Calculated properties

[r2SCAN meta-GGA] interface between HfRh₃ and Ga₂AsSb(110): interface energy per unit area = 0.29 J/m²
[r2SCAN meta-GGA] interface between Pd₃Pb and SiGe(110): interface energy per unit area = -0.58 J/m²
[r2SCAN meta-GGA] interface between LaRh₂ and CdTe(110): interface energy per unit area = -0.32 J/m²
[r2SCAN meta-GGA] Ta on ZnO(10-10): interface energy per unit area = -0.74 J/m²